intermetallic La₃Ni₇Zn₂ (R3̄m, rhombohedral); r2SCAN meta-GGA; average La Bader charge 1.24 e; average Ni Bader charge -0.51 e; average Zn Bader charge -0.07 e